DFT results

Ni2In-type CaH2 [P63/mmc] was studied in r2SCAN, where its gap slope with pressure equals 6.5 meV/GPa, its calculated gap slope with log volume equals -0.31 eV, its calculated least direct gap slope with log volume equals 1.23 eV and its hydrostatic bulk modulus equals 47.1 GPa.

Within r2SCAN, Mg3PtO2(BO3)2 [C2/m] is found to have a gap slope with pressure of 31.4 meV/GPa, a calculated gap slope with log volume of -4.78 eV, a calculated least direct gap slope with log volume of -5.62 eV and a hydrostatic bulk modulus of 152 GPa.

Mn1 O6 Sr2 Te1 [I4/m, no. 87] was studied in r2SCAN+U, where its gap slope with pressure equals -9.7 meV/GPa, its calculated gap slope with log volume equals 1.31 eV, its calculated least direct gap slope with log volume equals 1.30 eV, its log moment slope with log volume equals 0.08 and its hydrostatic bulk modulus equals 135 GPa.

Within r2SCAN, Li1 O8 W2 Yb1 [P2/c, no. 13] is found to have a gap slope with pressure of 17.8 meV/GPa, a calculated gap slope with log volume of -1.71 eV, a calculated least direct gap slope with log volume of -1.71 eV, a log moment slope with log volume of -0.03 and a hydrostatic bulk modulus of 96.0 GPa.

Within r2SCAN+rVV10, Bi2 Ca1 O4 [R-3m, no. 166] is found to have a gap slope with pressure of -83.2 meV/GPa, a calculated gap slope with log volume of 3.40 eV, a calculated least direct gap slope with log volume of 4.14 eV and a hydrostatic bulk modulus of 40.9 GPa.

Hg2 O5 Re1 [P-1, no. 2] was studied in r2SCAN+rVV10, where its gap slope with pressure equals -97.3 meV/GPa, its calculated gap slope with log volume equals 3.07 eV, its calculated least direct gap slope with log volume equals 2.12 eV and its hydrostatic bulk modulus equals 31.5 GPa.

Ca7 Cu17 O24 [Pm, no. 6] was studied in r2SCAN, where its gap slope with pressure equals 18.3 meV/GPa, its calculated gap slope with log volume equals -1.13 eV, its calculated least direct gap slope with log volume equals -1.40 eV, its log moment slope with log volume equals 0.01 and its hydrostatic bulk modulus equals 61.7 GPa.

C8H8Cu2N8 [P2_1/c, no. 14] was studied in r2SCAN+rVV10, where its gap slope with pressure equals 42.5 meV/GPa, its calculated gap slope with log volume equals -1.20 eV, its calculated least direct gap slope with log volume equals -1.18 eV and its hydrostatic bulk modulus equals 28.2 GPa.

Within r2SCAN+rVV10, erniggliite (Tl2SnAs2S6) is found to have a gap slope with pressure of 24.0 meV/GPa, a calculated gap slope with log volume of -0.79 eV and a hydrostatic bulk modulus of 33.0 GPa.

CaBr2·6H2O [P321, no. 150] was studied in r2SCAN+rVV10, where its gap slope with pressure equals 93.2 meV/GPa, its calculated gap slope with log volume equals -2.37 eV, its calculated least direct gap slope with log volume equals -2.37 eV and its hydrostatic bulk modulus equals 25.4 GPa.

F1 Gd4 Na5 O16 Si4 [I-4, no. 82] was studied in r2SCAN, where its gap slope with pressure equals 53.5 meV/GPa, its calculated gap slope with log volume equals -5.93 eV, its calculated least direct gap slope with log volume equals -6.03 eV, its log moment slope with log volume equals 0.01 and its hydrostatic bulk modulus equals 111 GPa.

Within r2SCAN, Ag4HgSi2S7 [Cc] is found to have a gap slope with pressure of 38.0 meV/GPa, a calculated gap slope with log volume of -1.99 eV, a calculated least direct gap slope with log volume of -2.13 eV and a hydrostatic bulk modulus of 52.2 GPa.